DFT results

formula; symmetry; functional; remark; result
SrCaPd2H4; #99; DFT (r2SCAN); -; magnetic moment 0.00 μB/formula unit
HfTe; #109; DFT (r2SCAN); -; magnetic moment 0.00 μB/formula unit
Au3HfTe4; #215; DFT (r2SCAN); -; total spin moment 0.00 μB per formula unit
Li2CdVF7; #74; PBE+U; another spin order may be lower; net magnetic moment per formula unit 2.00 μB
CdZnMn2Te4; #111; r2SCAN+rVV10; -; total magnetic moment per formula unit 0.00 μB
CoNiCu; #107; DFT-PBEsol; another spin order may be lower; total magnetic moment 2.17 μB per formula unit
Pd4Se; #114; DFT (r2SCAN); -; total magnetic moment per formula unit 0.00 μB
smirnite (Bi2O2(TeO3)); -; r2SCAN+rVV10; -; magnetic moment 0.00 μB/formula unit